Calculations on Sc₄C₂BiSb (P6̄m2) with r2SCAN meta-GGA yield a Sc-3d N(E_F) per eV per Sc atom of 0.38, a C-2p N(E_F) per eV per C atom of 0.014, a Bi-6s N(E_F) per eV per Bi atom of 0.012, a Bi-6p N(E_F) per eV per Bi atom of 0.25, a Sb-5s N(E_F) per eV per Sb atom of 0.010 and a Sb-5p N(E_F) per eV per Sb atom of 0.25.